First-principles data

Formula; Space group; Functional; Remark; Result
CuGe2P3; Imm2; r²SCAN; -; "volume of the unit cell 229.6 Å³; number of atoms in the cell 12; volume per atom 19.13 Å³"
antiperovskite Ca3PbO; Pm-3m; GGA-PBE; -; volume of the unit cell (5 atoms) 116.0 Å³
MgZn3S4; #215; DFT-LDA; -; "volume of the unit cell 154.9 Å³; number of formula units Z 1"
CoS; #129; HSE06+D3(BJ); doubtful: it relaxed to a cell whose proportions differ from the given one's by over 8%; "volume of the unit cell (4 atoms) 59.31 Å³; volume per atom 14.83 Å³"
Nb5WCo4; P4/mmm; HSE; -; "volume of the unit cell 144.3 Å³; number of atoms in the cell 10"
Ca3Mg3Te2O12; R3; r2SCAN+rVV10; -; volume of the unit cell (hexagonal axes, 60 atoms) 749.4 Å³
BaLa2SnO6; #123; SevenNet-0 (machine-learned potential); -; "volume of the unit cell 188.4 Å³; number of atoms in the cell 10; volume per atom 18.84 Å³"
alpha-Ge3N4; -; PET-MAD-S 1.6 (machine-learned potential); -; "volume of the unit cell 346.1 Å³; number of atoms in the cell 28"
Pd2AuAl3; #123; PET-OMat-S (machine-learned potential); -; "volume of the unit cell 90.94 Å³; number of atoms in the cell 6; volume per atom 15.16 Å³"
Ta5Ge3; I4/mcm; r²SCAN; -; "volume of the unit cell 528.0 Å³; number of atoms in the cell 32; volume per atom 16.50 Å³"
SrSnO3; #148; MACE-MPA-0 (machine-learned potential); -; volume of the unit cell (hexagonal axes, Z = 6) 457.3 Å³
PbTiO3; Imma; BEEF-vdW; -; "volume of the unit cell 252.8 Å³; number of atoms in the cell 20"
Ca2IrTaO6; #14; r²SCAN; -; "volume of the unit cell 236.2 Å³; number of formula units Z 2"
B2 CsF; -; WC; -; "volume of the unit cell (2 atoms) 45.86 Å³; volume per atom 22.93 Å³"
Co4CuAg3; P-6m2; EAM (force field); -; "volume of the unit cell 109.5 Å³; number of atoms in the cell 8"
TmAu; #221; PET-OMat-S (machine-learned potential); -; volume of the unit cell (2 atoms) 44.82 Å³